monoclinic ScSbS3 [C2/m] by PET-MAD-S 1.6+D3(BJ) (machine-learned potential) → unit cell volume 429.4 Å³, number of atoms in the cell 20